First-principles data

Q: What does r2SCAN give for Zr5CN4 [I4/m]?
A: The elastic constant (C11) is 502 GPa, the elastic constant (C12) is 146 GPa, the elastic constant (C13) is 117 GPa, the elastic constant (C33) is 538 GPa, the elastic constant (C44) is 144 GPa and the elastic constant (C66) is 165 GPa.

Q: What does r2SCAN give for Fe3PdN [Pm-3m]?
A: The elastic constant (C11) is 256 GPa, the elastic constant (C12) is 181 GPa and the elastic constant (C44) is 54.9 GPa.

Q: What does r2SCAN give for Sr₂NbN₃ [C2/c]?
A: The elastic constant (C44) is 40.6 GPa, the elastic constant (C55) is 40.9 GPa, the elastic constant (C66) is 30.4 GPa, the elastic constant (C15) is -10.9 GPa, the elastic constant (C25) is -13.9 GPa and the elastic constant (C35) is 2.5 GPa.

Q: What does r2SCAN give for BaAlF5 [P21/c]?
A: The elastic constant (C46) is -4.3 GPa.

Task: estimate the r2SCAN result for Ti4GaAlC2 [P-6m2].
Answer: elastic constant (C11) 326 GPa, elastic constant (C12) 68.8 GPa, elastic constant (C13) 64.6 GPa, elastic constant (C33) 291 GPa and elastic constant (C44) 116 GPa

Task: estimate the r2SCAN result for Ti₂NiPtGa₂ [P6̄m2].
Answer: elastic constant (C11) 308 GPa, elastic constant (C12) 148 GPa, elastic constant (C13) 99.3 GPa, elastic constant (C33) 203 GPa and elastic constant (C44) 48.4 GPa

Task: estimate the r2SCAN+rVV10 result for Tl₄GeS₄ [Cc].
Answer: elastic constant (C46) 2.2 GPa

Q: What does r2SCAN give for Pd₉GaSn₂ [P4/mmm]?
A: The elastic constant (C11) is 206 GPa, the elastic constant (C12) is 150 GPa, the elastic constant (C13) is 152 GPa, the elastic constant (C33) is 204 GPa, the elastic constant (C44) is 72.1 GPa and the elastic constant (C66) is 69.7 GPa.

Q: What does r2SCAN+U give for ZnCoF₄ [C2/c]?
A: The elastic constant (C44) is 26.7 GPa, the elastic constant (C55) is 49.2 GPa, the elastic constant (C66) is 7.0 GPa, the elastic constant (C15) is 9.4 GPa, the elastic constant (C25) is -8.7 GPa and the elastic constant (C35) is -15.2 GPa.

Task: estimate the r2SCAN result for Hf₃Zr₂Mn [Cmmm].
Answer: elastic constant (C44) 52.4 GPa, elastic constant (C55) 45.3 GPa and elastic constant (C66) 51.7 GPa

Q: What does r2SCAN give for Ba₂V₂O₇ (barium pyrovanadate) [P1̄]?
A: The elastic constant (C11) is 128 GPa, the elastic constant (C12) is 34.7 GPa, the elastic constant (C13) is 39.2 GPa, the elastic constant (C22) is 104 GPa, the elastic constant (C23) is 44.2 GPa and the elastic constant (C33) is 99.3 GPa.

Task: estimate the r2SCAN+U+rVV10 result for InSnVF6 [P1].
Answer: elastic constant (C24) 1.8 GPa, elastic constant (C25) 0.7 GPa, elastic constant (C26) -0.2 GPa, elastic constant (C34) -8.0 GPa, elastic constant (C35) 1.7 GPa and elastic constant (C36) 0.1 GPa

Q: What does r2SCAN+U give for TiO [P1]?
A: The elastic constant (C45) is -15.4 GPa, the elastic constant (C46) is 5.0 GPa and the elastic constant (C56) is 2.6 GPa.

Q: What does r2SCAN+U give for Ni₃OF₅ [Pmn2₁]?
A: The elastic constant (C11) is 231 GPa, the elastic constant (C12) is 90.3 GPa, the elastic constant (C13) is 89.2 GPa, the elastic constant (C22) is 141 GPa, the elastic constant (C23) is 116 GPa and the elastic constant (C33) is 141 GPa.

Q: What does r2SCAN give for AgMnOTe [P4/nmm]?
A: The elastic constant (C11) is 154 GPa, the elastic constant (C12) is 95.5 GPa, the elastic constant (C13) is 35.1 GPa, the elastic constant (C33) is 63.6 GPa, the elastic constant (C44) is 8.6 GPa and the elastic constant (C66) is 65.1 GPa.

Task: estimate the r2SCAN result for Ba2Ni2Ga3 [C2/m].
Answer: elastic constant (C46) 2.9 GPa

Q: What does r2SCAN give for Zr₂ON₂ [P1]?
A: The elastic constant (C24) is 1.5 GPa, the elastic constant (C25) is 3.2 GPa, the elastic constant (C26) is -6.4 GPa, the elastic constant (C34) is 2.8 GPa, the elastic constant (C35) is 1.5 GPa and the elastic constant (C36) is 9.2 GPa.

Q: What does r2SCAN+rVV10 and r2SCAN give for BiAsTeSe₂ [R3m]?
A: The elastic constant (C11) is 94.3 GPa, the elastic constant (C12) is 23.7 GPa, the elastic constant (C13) is 20.0 GPa, the elastic constant (C33) is 35.7 GPa, the elastic constant (C44) is 18.1 GPa and the elastic constant (C14) is -9.6 GPa.

Task: estimate the r2SCAN result for Hf₂FePd₉ [P4/mmm].
Answer: elastic constant (C11) 273 GPa, elastic constant (C12) 148 GPa, elastic constant (C13) 149 GPa, elastic constant (C33) 270 GPa, elastic constant (C44) 110 GPa and elastic constant (C66) 107 GPa

Task: estimate the r2SCAN result for Ni₂AuAl₃ [P4/mmm].
Answer: elastic constant (C11) 222 GPa, elastic constant (C12) 130 GPa, elastic constant (C13) 147 GPa, elastic constant (C33) 184 GPa, elastic constant (C44) 83.9 GPa and elastic constant (C66) 98.7 GPa

Q: What does r2SCAN give for ScPd₂ZnAl₂ [P3̄m1]?
A: The elastic constant (C11) is 221 GPa, the elastic constant (C12) is 111 GPa, the elastic constant (C13) is 75.9 GPa, the elastic constant (C33) is 138 GPa, the elastic constant (C44) is 28.3 GPa and the elastic constant (C14) is 9.3 GPa.

Q: What does r2SCAN give for ScCu₆Zn₆ [Immm]?
A: The elastic constant (C44) is 30.6 GPa, the elastic constant (C55) is 42.2 GPa and the elastic constant (C66) is 28.1 GPa.

Q: What does r2SCAN give for Sc₆MgCo₂ [Immm]?
A: The elastic constant (C44) is 29.8 GPa, the elastic constant (C55) is 23.1 GPa and the elastic constant (C66) is 38.8 GPa.

Q: What does r2SCAN+rVV10 give for PbFCl-type lead fluoroiodide?
A: The elastic constant (C11) is 66.9 GPa, the elastic constant (C12) is 25.5 GPa, the elastic constant (C13) is 20.9 GPa, the elastic constant (C33) is 22.2 GPa, the elastic constant (C44) is 14.3 GPa and the elastic constant (C66) is 24.3 GPa.